{"compound": "HfN4Zr2", "space_group": "Pnma, no. 62", "method": "r2SCAN", "cell volume V (28 atoms) [Å³]": 346.4, "volume per atom [Å³]": 12.37}
{"compound": "AsGaPd5", "space_group": "P4/mmm, no. 123", "method": "PBEsol", "cell volume V [Å³]": 105.7, "number of atoms in the cell": 7}
{"compound": "cubic Laves phase LaPt2", "method": "PBEsol", "cell volume (Z = 8) [Å³]": 465.1}
{"compound": "Ni5SeZn", "space_group": "P4/mmm, no. 123", "method": "PBEsol", "volume of the unit cell [Å³]": 82.93, "number of atoms in the cell": 7}